With DFT-HSE06, we obtain for Ti$_2$W$_3$ in R-3m (+2% equibiaxial strain in (0001)) a lowest optical phonon at the zone centre (negative if imaginary) of 144.2 cm⁻¹.
With PET-MAD-S 1.6 (machine-learned potential), we obtain for Ga6AsSb5 in Pmm2 a lowest optical phonon at the zone centre (negative if imaginary) of 44.74 cm⁻¹, a mean lattice thermal conductivity at 300 K of 20.71 W/(m K) and a mean lattice thermal conductivity at 300 K with a single isotope of each element of 21.03 W/(m K).